With r²SCAN + SOC, we obtain for C38H12F10N4 (P-1) a SOC-corrected r2SCAN band gap of 1.53 eV. Calculations on C10H8Cl2Cu2N2 (P2_1/c) with r²SCAN + SOC yield a SOC-corrected r2SCAN band gap of 0.86 eV. With r²SCAN + SOC, we obtain for CsLiPbSe2 (C2/m) a SOC-corrected r2SCAN band gap of 1.69 eV. With r²SCAN + SOC, we obtain for RaAl(BO3)F2 (P63/m) a SOC-corrected r2SCAN band gap of 6.65 eV. Calculations on scandium tellurite (Pnma) with r²SCAN + SOC yield a SOC-corrected r2SCAN band gap of 3.69 eV. With r²SCAN + SOC, we obtain for strontium hydride fluoride (P4/nmm) a SOC-corrected r2SCAN band gap of 3.27 eV. Calculations on ordered ZrI1.5Br1.5 (P-62m) with r²SCAN + SOC yield a SOC-corrected r2SCAN band gap of 0.31 eV. With r²SCAN + SOC, we obtain for LiTaF6 (Fm-3m) a SOC-corrected r2SCAN band gap of 6.79 eV. Calculations on Cs2SrCdSb2 (Pmc2_1) with r²SCAN + SOC yield a SOC-corrected r2SCAN band gap of 0.61 eV. Calculations on C13H10AgF3N4O3S (P-1) with r²SCAN + SOC yield a SOC-corrected r2SCAN band gap of 1.57 eV. Calculations on HgPbP14 (Pnma) with r²SCAN + SOC yield a SOC-corrected r2SCAN band gap of 1.54 eV. Calculations on AgCuAl2Te4 (I-4) with r²SCAN + SOC yield a SOC-corrected r2SCAN band gap of 1.47 eV. With r²SCAN + SOC, we obtain for Ba5Re3O15Br (P6_3cm) a SOC-corrected r2SCAN band gap of 3.03 eV. With r²SCAN + SOC, we obtain for BaSn(SO4)2 (P-3) a SOC-corrected r2SCAN band gap of 4.16 eV. With r²SCAN + SOC, we obtain for Li6USe6 (R-3m) a SOC-corrected r2SCAN band gap of 0.42 eV. Calculations on Rb2NaAsCl6 (I4/m) with r²SCAN + SOC yield a SOC-corrected r2SCAN band gap of 3.45 eV.